Computed values

monoclinic AlCrLa<sub>2</sub>O<sub>6</sub> [C2/m], at 600 K; r²SCAN+U; 50% thermal conductivity accumulation frequency: 93 cm⁻¹; 90% thermal conductivity accumulation frequency: 413 cm⁻¹
orthorhombic CuS<sub>4</sub>ScZr [Imma], at 300 K; DFT-r2SCAN; 50% thermal conductivity accumulation frequency: 42 cm⁻¹; 90% thermal conductivity accumulation frequency: 100 cm⁻¹
tetragonal GeHfO<sub>4</sub> [I4<sub>1</sub>/amd], at 300 K; DFT-r2SCAN; 50% thermal conductivity accumulation frequency: 75 cm⁻¹; 90% thermal conductivity accumulation frequency: 206 cm⁻¹
MnSc2Se4 [Fd-3m], at 600 K; DFT-r2SCAN; 50% thermal conductivity accumulation frequency: 38 cm⁻¹; 90% thermal conductivity accumulation frequency: 105 cm⁻¹
keutschite (Cu2AgAsS4), at 300 K; DFT-r2SCAN; 50% thermal conductivity accumulation frequency: 31 cm⁻¹; 90% thermal conductivity accumulation frequency: 89 cm⁻¹
CuMnO3 [P-1], at 300 K; r²SCAN+U; 50% thermal conductivity accumulation frequency: 79 cm⁻¹; 90% thermal conductivity accumulation frequency: 219 cm⁻¹
tetragonal HfO<sub>4</sub>Sn [I4<sub>1</sub>md], at 600 K; DFT-r2SCAN; 50% thermal conductivity accumulation frequency: 72 cm⁻¹; 90% thermal conductivity accumulation frequency: 230 cm⁻¹
cuspidine (Ca<sub>4</sub>F<sub>2</sub>O<sub>7</sub>Si<sub>2</sub>), at 300 K; DFT-r2SCAN; 50% thermal conductivity accumulation frequency: 62 cm⁻¹; 90% thermal conductivity accumulation frequency: 321 cm⁻¹
stillwellite-type BBaO<sub>5</sub>P, at 600 K; DFT-r2SCAN; 50% thermal conductivity accumulation frequency: 77 cm⁻¹; 90% thermal conductivity accumulation frequency: 702 cm⁻¹
monoclinic Cu<sub>2</sub>SSiTe<sub>3</sub>Zn [Cm], at 600 K; DFT-r2SCAN; 50% thermal conductivity accumulation frequency: 35 cm⁻¹; 90% thermal conductivity accumulation frequency: 64 cm⁻¹
monoclinic Na<sub>3</sub>NbO<sub>4</sub> [C2/m], at 300 K; DFT-r2SCAN; 50% thermal conductivity accumulation frequency: 64 cm⁻¹; 90% thermal conductivity accumulation frequency: 241 cm⁻¹
warwickite-type BMgO<sub>4</sub>Sc, at 600 K; DFT-r2SCAN; 50% thermal conductivity accumulation frequency: 92 cm⁻¹; 90% thermal conductivity accumulation frequency: 335 cm⁻¹
monoclinic AsO<sub>4</sub>Zr [Cm], at 600 K; DFT-r2SCAN; 50% thermal conductivity accumulation frequency: 60 cm⁻¹; 90% thermal conductivity accumulation frequency: 231 cm⁻¹
LiSr2NH2 [Pnma], at 300 K; DFT-r2SCAN; 50% thermal conductivity accumulation frequency: 50 cm⁻¹; 90% thermal conductivity accumulation frequency: 137 cm⁻¹
triclinic MgNb<sub>4</sub>O<sub>10</sub> [P1], at 600 K; DFT-r2SCAN; 50% thermal conductivity accumulation frequency: 67 cm⁻¹; 90% thermal conductivity accumulation frequency: 210 cm⁻¹
cubic AlAuCr<sub>4</sub>S<sub>8</sub> [F-43m], at 300 K; DFT-r2SCAN; 50% thermal conductivity accumulation frequency: 72 cm⁻¹; 90% thermal conductivity accumulation frequency: 213 cm⁻¹
cubic FeIr<sub>3</sub> [Pm-3m], at 600 K; DFT-r2SCAN; 50% thermal conductivity accumulation frequency: 74 cm⁻¹; 90% thermal conductivity accumulation frequency: 141 cm⁻¹
cubic Ba<sub>4</sub>P<sub>4</sub>Ti [P-43n], at 300 K; r²SCAN+rVV10; 50% thermal conductivity accumulation frequency: 27 cm⁻¹; 90% thermal conductivity accumulation frequency: 44 cm⁻¹
tetragonal CeFN [P4/nmm], at 300 K; DFT-r2SCAN; 50% thermal conductivity accumulation frequency: 105 cm⁻¹; 90% thermal conductivity accumulation frequency: 393 cm⁻¹
CdZnGe2As4 [I-4], at 600 K; DFT-r2SCAN; 50% thermal conductivity accumulation frequency: 33 cm⁻¹; 90% thermal conductivity accumulation frequency: 103 cm⁻¹
monoclinic AlHO<sub>4</sub>Si [P2<sub>1</sub>/c], at 300 K; DFT-r2SCAN; 50% thermal conductivity accumulation frequency: 135 cm⁻¹; 90% thermal conductivity accumulation frequency: 355 cm⁻¹
CdZr4(PO4)6 [R-3], at 300 K; DFT-r2SCAN; 90% thermal conductivity accumulation frequency: 258 cm⁻¹
trigonal F<sub>6</sub>GeNi [P-31c], at 600 K; r²SCAN+U; 50% thermal conductivity accumulation frequency: 65 cm⁻¹; 90% thermal conductivity accumulation frequency: 177 cm⁻¹
orthorhombic Ge<sub>2</sub>N<sub>2</sub>O [Imm2], at 300 K; DFT-r2SCAN; 50% thermal conductivity accumulation frequency: 88 cm⁻¹; 90% thermal conductivity accumulation frequency: 200 cm⁻¹
ScInTe3 [Cmc21], at 600 K; r²SCAN+rVV10; 50% thermal conductivity accumulation frequency: 27 cm⁻¹; 90% thermal conductivity accumulation frequency: 63 cm⁻¹
cubic Ba<sub>6</sub>O<sub>8</sub>Zr [Fm-3m], at 300 K; DFT-r2SCAN; 50% thermal conductivity accumulation frequency: 49 cm⁻¹; 90% thermal conductivity accumulation frequency: 260 cm⁻¹
tetragonal GeO<sub>6</sub>SnV [P4<sub>2</sub>nm], at 600 K; r²SCAN+U; 50% thermal conductivity accumulation frequency: 93 cm⁻¹; 90% thermal conductivity accumulation frequency: 264 cm⁻¹
L10 CuNi, at 300 K; DFT-r2SCAN; 50% thermal conductivity accumulation frequency: 153 cm⁻¹; 90% thermal conductivity accumulation frequency: 215 cm⁻¹
Mn2Ti3O8 [C2/m], at 300 K; r²SCAN+U; 50% thermal conductivity accumulation frequency: 66 cm⁻¹; 90% thermal conductivity accumulation frequency: 229 cm⁻¹
monoclinic Cr<sub>2</sub>F<sub>6</sub>Sr [C2/m], at 300 K; r²SCAN+U; 50% thermal conductivity accumulation frequency: 49 cm⁻¹; 90% thermal conductivity accumulation frequency: 231 cm⁻¹
SrZrGeO5 [C2/c], at 300 K; DFT-r2SCAN; 50% thermal conductivity accumulation frequency: 93 cm⁻¹; 90% thermal conductivity accumulation frequency: 549 cm⁻¹
monoclinic BaNi<sub>2</sub>S<sub>4</sub> [P2<sub>1</sub>/m], at 300 K; DFT-r2SCAN; 50% thermal conductivity accumulation frequency: 47 cm⁻¹; 90% thermal conductivity accumulation frequency: 162 cm⁻¹